Computed values

According to r2SCAN, CCo2GaLa (Cmcm) has an E_hull of 136 meV/atom, a cohesive energy E_c of 5.00 eV atom⁻¹, a DOS at E_F of 0.61 per eV per atom, an unrenormalized Sommerfeld coefficient γ_0 of 7.25 mJ/(mol K²) and a density ρ of 7.41 g/cm³. According to PBEsol+DMFT, CaRuO3 (Pnma) has a coefficient of the T-linear term in the electronic heat capacity of 36.605 mJ/(mol K²). In the lab, it shows a Sommerfeld coefficient of 84 mJ/(mol K²) (fit between 3 and 10 K). According to r2SCAN, CeNSb (P4/nmm) has an E_hull of 0.0 meV/atom, a cohesive energy E_c of 5.03 eV atom⁻¹, a DOS at E_F of 0.47 per eV per atom, an unrenormalized Sommerfeld coefficient γ_0 of 3.33 mJ/(mol K²), a density ρ of 6.97 g/cm³ and a formation energy per atom including spin-orbit coupling of -1.272 eV atom⁻¹. According to r2SCAN, FeIr6Ga (P4/mmm) has an E_hull of 96 meV/atom, a cohesive energy E_c of 6.36 eV atom⁻¹, a DOS at E_F of 0.90 per eV per atom, an unrenormalized Sommerfeld coefficient γ_0 of 16.88 mJ/(mol K²), a density ρ of 18.95 g/cm³ and a formation energy per atom including spin-orbit coupling of -0.083 eV atom⁻¹.